{"compound": "ordered ZnSn0.5Si0.5As2", "space_group": "I-4", "system": "Sn monovacancy, growth conditions most conducive to defect formation", "method": "r²SCAN with HSE06 band edges", "remark": "further charges may be stable", "defect formation energy ΔH_D,q (q = +2, E_F = E_V) [eV]": 1.51, "defect formation energy ΔH_D,q (q = +1, E_F = E_V) [eV]": 1.83, "defect formation energy ΔH_D,q (q = 0, E_F = E_V) [eV]": 2.28, "defect formation energy ΔH_D,q (q = -1, E_F = E_V) [eV]": 3.66, "defect formation energy ΔH_D,q (q = -2, E_F = E_V) [eV]": 4.48, "defect formation energy ΔH_D,q (q = -3, E_F = E_V) [eV]": 5.28}
{"compound": "In2MoO4(TeO3)2", "space_group": "P21/c", "system": "Pr on In's site, site 4e at 0.03 0.21 0.19, in the growth that favours it most", "method": "r²SCAN+rVV10 with HSE06 band edges", "defect formation energy ΔH_D,q (q = +2, E_F = E_V) [eV]": -2.10}
{"compound": "BaCu6Ge2S8", "space_group": "Pbcm", "system": "Sb on Ge's site, site 4c at 0.01 0.25 0, in the growth that favours it most", "method": "r²SCAN with HSE06 band edges", "defect formation energy ΔH_D,q (q = +1, E_F = E_V) [eV]": 0.10, "defect formation energy ΔH_D,q (q = 0, E_F = E_V) [eV]": 1.13, "defect formation energy ΔH_D,q (q = -1, E_F = E_V) [eV]": 2.23}
{"compound": "tetragonal double perovskite Sr2GaSbO6", "system": "Ga-on-Sb antisite, growth conditions most conducive to defect formation", "method": "r²SCAN with HSE06 band edges", "defect formation energy ΔH_D,q (q = -1, E_F = E_V) [eV]": 3.96, "defect formation energy ΔH_D,q (q = -2, E_F = E_V) [eV]": 5.28}
{"compound": "TiO2-II", "space_group": "Pbcn", "system": "Cl-for-O substitution, growth conditions most conducive to defect formation", "method": "r²SCAN with HSE06 band edges", "remark": "further charges may be stable", "defect formation energy ΔH_D,q (q = +1, E_F = E_V) [eV]": -1.42, "defect formation energy ΔH_D,q (q = 0, E_F = E_V) [eV]": 2.30}
{"compound": "CuGaTeS", "space_group": "Cc", "system": "Cu monovacancy, growth conditions most conducive to defect formation", "method": "r²SCAN with HSE06 band edges", "defect formation energy ΔH_D,q (q = 0, E_F = E_V) [eV]": 0.58, "defect formation energy ΔH_D,q (q = -1, E_F = E_V) [eV]": 0.61}
{"compound": "PdF4", "space_group": "Fdd2", "system": "Pd self-interstitial, equilibrated with the crystal's decomposition phases", "method": "r²SCAN with HSE06 band edges", "remark": "further charges may be stable", "defect formation energy ΔH_D,q (q = +2, E_F = E_V) [eV]": -0.41, "defect formation energy ΔH_D,q (q = +1, E_F = E_V) [eV]": 0.65, "defect formation energy ΔH_D,q (q = 0, E_F = E_V) [eV]": 2.59}
{"compound": "Ca3AlN3", "space_group": "P2_1/c", "system": "Li-for-Ca substitution, 4e site at (0.35, 0.72, 0.8), most favorable growth conditions for the defect", "method": "r²SCAN with HSE06 band edges", "remark": "further charges may be stable", "defect formation energy ΔH_D,q (q = +1, E_F = E_V) [eV]": 1.71, "defect formation energy ΔH_D,q (q = 0, E_F = E_V) [eV]": 1.57, "defect formation energy ΔH_D,q (q = -1, E_F = E_V) [eV]": 2.21}
{"compound": "Ti3O3N2", "space_group": "Cm", "system": "O-on-N antisite, 2a site at x = 0.82, y = 0, z = 0.06, in equilibrium with the competing phases the host would decompose into", "method": "r²SCAN with HSE06 band edges", "remark": "further charges may be stable", "defect formation energy ΔH_D,q (q = +1, E_F = E_V) [eV]": -2.42}
{"compound": "CdSnF6", "space_group": "R-3", "system": "Al on Sn's site, in the growth that favours it most", "method": "r²SCAN with HSE06 band edges", "remark": "further charges may be stable", "defect formation energy ΔH_D,q (q = +1, E_F = E_V) [eV]": 1.61, "defect formation energy ΔH_D,q (q = -1, E_F = E_V) [eV]": 3.94}
{"compound": "ordered ZnSe0.75S0.25", "space_group": "R3m", "system": "Se self-interstitial, growth conditions most conducive to defect formation", "method": "r²SCAN with HSE06 band edges", "defect formation energy ΔH_D,q (q = -1, E_F = E_V) [eV]": 5.03}
{"compound": "orthorhombic BaF2", "system": "Y-for-Ba substitution, growth conditions most conducive to defect formation", "method": "r²SCAN with HSE06 band edges", "defect formation energy ΔH_D,q (q = +1, E_F = E_V) [eV]": -6.73, "defect formation energy ΔH_D,q (q = 0, E_F = E_V) [eV]": 1.50, "defect formation energy ΔH_D,q (q = -1, E_F = E_V) [eV]": 9.89, "defect formation energy ΔH_D,q (q = -2, E_F = E_V) [eV]": 19.07, "defect formation energy ΔH_D,q (q = -3, E_F = E_V) [eV]": 28.16}
{"compound": "Tl2(IO3)3", "space_group": "P-1", "system": "H in an interstitial position, equilibrated with the crystal's decomposition phases", "method": "r²SCAN with HSE06 band edges", "defect formation energy ΔH_D,q (q = +1, E_F = E_V) [eV]": -0.70, "defect formation energy ΔH_D,q (q = -1, E_F = E_V) [eV]": 3.55}
{"compound": "Ba2TiSnO6", "space_group": "Fm-3m", "system": "Ti monovacancy, growth conditions most conducive to defect formation", "method": "r²SCAN with HSE06 band edges", "defect formation energy ΔH_D,q (q = +4, E_F = E_V) [eV]": 3.15, "defect formation energy ΔH_D,q (q = +1, E_F = E_V) [eV]": 5.32, "defect formation energy ΔH_D,q (q = 0, E_F = E_V) [eV]": 6.55, "defect formation energy ΔH_D,q (q = -1, E_F = E_V) [eV]": 8.14, "defect formation energy ΔH_D,q (q = -2, E_F = E_V) [eV]": 10.23, "defect formation energy ΔH_D,q (q = -4, E_F = E_V) [eV]": 12.26}
{"compound": "MgSe2O5", "space_group": "Pbcn", "system": "N-for-O substitution, 4c site (0, 0.43, 0.25), most favorable growth conditions for this defect", "method": "r²SCAN with HSE06 band edges", "defect formation energy ΔH_D,q (q = +1, E_F = E_V) [eV]": 3.59, "defect formation energy ΔH_D,q (q = 0, E_F = E_V) [eV]": 3.82, "defect formation energy ΔH_D,q (q = -1, E_F = E_V) [eV]": 5.22}
{"compound": "cuspidine (Ca4Si2O7F2)", "system": "Si monovacancy, 4e site at (0.23, 0.19, 0.63), most favorable growth conditions for the defect", "method": "r²SCAN with HSE06 band edges", "defect formation energy ΔH_D,q (q = +3, E_F = E_V) [eV]": 1.45, "defect formation energy ΔH_D,q (q = +2, E_F = E_V) [eV]": 1.69, "defect formation energy ΔH_D,q (q = +1, E_F = E_V) [eV]": 2.67, "defect formation energy ΔH_D,q (q = 0, E_F = E_V) [eV]": 4.75, "defect formation energy ΔH_D,q (q = -1, E_F = E_V) [eV]": 8.24, "defect formation energy ΔH_D,q (q = -2, E_F = E_V) [eV]": 11.32}
{"compound": "BaCa2ZnS4", "space_group": "Cmcm", "system": "S monovacancy, 4a site (0, 0, 0), most favorable growth conditions for the defect", "method": "r²SCAN with HSE06 band edges", "remark": "further charges may be stable; The perfect crystal gains by a distortion that a defect or a carrier set off in another calculation, so it is probably unstable at 0 K, and these numbers are for the undistorted form", "defect formation energy ΔH_D,q (q = +2, E_F = E_V) [eV]": -2.06, "defect formation energy ΔH_D,q (q = +1, E_F = E_V) [eV]": 0.12}
{"compound": "Cu3AsS4", "space_group": "Pmn2_1", "system": "F-for-S substitution, 2a site (0, 0.83, 0.86), most favorable growth conditions for the defect", "method": "r²SCAN with HSE06 band edges", "remark": "further charges may be stable", "defect formation energy ΔH_D,q (q = -1, E_F = E_V) [eV]": 1.27}
{"compound": "ordered Mg0.25Cd0.75Te", "space_group": "P-43m", "system": "Mg monovacancy, growth conditions most conducive to defect formation", "method": "r²SCAN+rVV10 with HSE06 band edges", "remark": "further charges may be stable", "defect formation energy ΔH_D,q (q = +4, E_F = E_V) [eV]": 2.22, "defect formation energy ΔH_D,q (q = +3, E_F = E_V) [eV]": 1.68, "defect formation energy ΔH_D,q (q = +2, E_F = E_V) [eV]": 1.59, "defect formation energy ΔH_D,q (q = 0, E_F = E_V) [eV]": 2.13, "defect formation energy ΔH_D,q (q = -1, E_F = E_V) [eV]": 2.37, "defect formation energy ΔH_D,q (q = -2, E_F = E_V) [eV]": 3.25}
{"compound": "YZnPO", "space_group": "R-3m", "system": "O-on-P antisite, growth conditions most conducive to defect formation", "method": "r²SCAN with HSE06 band edges", "remark": "further charges may be stable", "defect formation energy ΔH_D,q (q = +1, E_F = E_V) [eV]": 1.53, "defect formation energy ΔH_D,q (q = -1, E_F = E_V) [eV]": 2.18, "defect formation energy ΔH_D,q (q = -2, E_F = E_V) [eV]": 4.04, "defect formation energy ΔH_D,q (q = -3, E_F = E_V) [eV]": 5.79}
{"compound": "ordered W0.875Mo0.125Se2", "space_group": "P-6m2", "system": "W monovacancy, 1a site (0, 0, 0), most favorable growth conditions for the defect", "method": "r²SCAN+rVV10 with HSE06 band edges", "defect formation energy ΔH_D,q (q = +2, E_F = E_V) [eV]": 4.21, "defect formation energy ΔH_D,q (q = +1, E_F = E_V) [eV]": 3.49, "defect formation energy ΔH_D,q (q = 0, E_F = E_V) [eV]": 3.48, "defect formation energy ΔH_D,q (q = -1, E_F = E_V) [eV]": 3.97, "defect formation energy ΔH_D,q (q = -2, E_F = E_V) [eV]": 4.94, "defect formation energy ΔH_D,q (q = -3, E_F = E_V) [eV]": 6.42}
{"compound": "ordered Ga0.25Al0.75P", "space_group": "P-43m", "system": "Ga monovacancy, growth conditions most conducive to defect formation", "method": "r²SCAN with HSE06 band edges", "remark": "further charges may be stable", "defect formation energy ΔH_D,q (q = -3, E_F = E_V) [eV]": 7.88}
{"compound": "AgMoO2(PO4)", "space_group": "P2_1/c", "system": "H in an interstitial position, growth conditions most conducive to defect formation", "method": "r²SCAN with HSE06 band edges", "remark": "further charges may be stable", "defect formation energy ΔH_D,q (q = +1, E_F = E_V) [eV]": -1.56, "defect formation energy ΔH_D,q (q = 0, E_F = E_V) [eV]": 0.44}
{"compound": "ordered Mg0.5Cd0.5Se", "space_group": "P3m1", "system": "Mg monovacancy, growth conditions most conducive to defect formation", "method": "r²SCAN+rVV10 with HSE06 band edges", "defect formation energy ΔH_D,q (q = +3, E_F = E_V) [eV]": 1.86, "defect formation energy ΔH_D,q (q = +2, E_F = E_V) [eV]": 1.46, "defect formation energy ΔH_D,q (q = +1, E_F = E_V) [eV]": 2.55, "defect formation energy ΔH_D,q (q = 0, E_F = E_V) [eV]": 2.83, "defect formation energy ΔH_D,q (q = -1, E_F = E_V) [eV]": 2.92, "defect formation energy ΔH_D,q (q = -2, E_F = E_V) [eV]": 4.26}